First-principles data

| crystal | space group | theory | interband ε2 (0.5 eV) | interband ε2 (0.75 eV) | interband ε2 (1 eV) | interband ε2 (1.25 eV) | interband ε2 (1.5 eV) | interband ε2 (2 eV) |
|---|---|---|---|---|---|---|---|---|
| Nb5CrRu4 | P4/mmm | r2SCAN | 95 | 63 | 48 | 37 | 34 | 38 |
| HfCr3Ge2 | P63/mmc | r2SCAN | 30 | 28 | 33 | 33 | 25 | 27 |